Calculated properties

Compound	Space group	System	Theory	Result	measured
ZnInBrCl₂	P2₁/m	-	r2SCAN+rVV10	me* 1.00 m0	-
C₁₃H₁₅ClN₂O₆	P2₁	-	r2SCAN+rVV10	mean Bader effective charge QB of C 0.39 e; mean Bader effective charge QB of H 0.13 e; mean Bader effective charge QB of O -0.98 e; mean Bader effective charge QB of N -0.51 e; mean Bader effective charge QB of Cl -0.21 e	-
AgIn₅Te₈	P4̄2m	-	DFT (r2SCAN)	shear elastic modulus 14 GPa; Young's modulus of elasticity 35 GPa	-
VMoRh₆	P4/mmm	-	DFT (r2SCAN)	mean Bader effective charge QB of V 1.29 e; mean Bader effective charge QB of Mo 1.04 e; mean Bader effective charge QB of Rh -0.39 e	-
sodium (Na)	Im3̄m	(111) plane strained biaxially by -2.25%	DFT (r2SCAN)	phonon contribution to the basal-plane electrical resistivity at 300 K 2.816 μΩ cm; c-axis electron-phonon resistivity at 300 K 3.045 μΩ cm; λep 0.167; electronic mean free path ℓ at 300 K 48.66 nm	unstrained Na (Im-3m): resistivity 4.2 μΩ cm (273 K, printed as conductivity), resistivity 4.2 μΩ cm (DC), electron–phonon coupling constant 0.16 (recommended thermodynamic lambda)
FrClF4	C2/c	-	hybrid DFT (HSE06)	calculated energy gap 5.72 eV	-
ordered Ga₀.₈₇₅Al₀.₁₂₅P	F4̄3m	P self-interstitial (Pᵢ)	r2SCAN with HSE06 band edges	no. of unpaired electrons for defect charge +1 0.00; no. of unpaired electrons for defect charge 0 1; no. of unpaired electrons for defect charge -1 0.00	-
C16H16NOP	P21	-	r2SCAN+rVV10	O 2p PDOS per atom integrated over occupied states 4.2; occupied O 2p band center relative to the valence band maximum -5.04 eV; N 2p PDOS per atom integrated over occupied states 3.1; occupied N 2p band center relative to the valence band maximum -5.99 eV	-
strontium cerate (SrCeO₃)	Pnma	p-type transport	r2SCAN+SOC	Seebeck coefficient S at T = 300 K and doping concentration 1e+18 cm⁻³ 666 μV K⁻¹; Seebeck coefficient S at T = 300 K and doping concentration 1e+19 cm⁻³ 469 μV K⁻¹; Seebeck coefficient S at T = 300 K and doping concentration 1e+20 cm⁻³ 283 μV K⁻¹; Seebeck coefficient S at T = 300 K and doping concentration 1e+21 cm⁻³ 131 μV K⁻¹	-
Ti₂O(PO₄)₂	C2/m	at a temperature of 600 K	DFT (r2SCAN)	median phonon mean free path for heat conduction 5.8 nm; median vg (heat carriers) 3.6 km/s; τ_median of heat-conducting phonons 1.5 ps	-
Rb₂PoCl₆	Fm3̄m	-	r2SCAN+rVV10	electric field gradient Vzz at Rb 0.00 ×10²¹ V/m²; electric field gradient Vzz at Po 0.00 ×10²¹ V/m²; electric field gradient Vzz at Cl 13.2 ×10²¹ V/m²; EFG asymmetry (Cl) 0.00; magnitude of e²qQ/h at the Cl site 26.0 MHz; highest Cl NQR frequency 13.0 MHz	-
calcium orthogermanate (Ca₂GeO₄)	Pnma	-	DFT (r2SCAN)	Fröhlich effective mass for holes 5.4 m0; electron Fröhlich mass 0.47 m0	-
AgSn2Sb	R-3m	121Sb Mössbauer spectrum	r2SCAN+rVV10	Sb isomer shift relative to InSb -1.36 mm/s; e²qQ for Sb -2.04 mm/s; electric field gradient Vzz at Sb 4.65 ×10²¹ V/m²; EFG asymmetry (Sb) 0.00	-
LuY3O6	C2	at 600 K	DFT (r2SCAN)	phonon frequency below which 50% of the heat is carried for a grain size of 100 nm 63 cm⁻¹; phonon frequency below which 90% of the heat is carried for a grain size of 100 nm 131 cm⁻¹	-
Y₄AlTe	Pnma	-	DFT (r2SCAN)	Y 4d PDOS per atom integrated over occupied states 2.1; band center ε_4d − EF of occupied Y states -1.37 eV; Al 3p PDOS per atom integrated over occupied states 2.6; band center ε_3p − EF of occupied Al states -1.53 eV; Te 5s PDOS per atom integrated over occupied states 1.6; band center ε_5s − EF of occupied Te states -12.41 eV	-
LaNiZnGe	R3m	-	PET-OMat-S (machine-learned potential)	minimum optical phonon frequency ω_min at the Γ point (imaginary modes negative) 98.00 cm⁻¹	-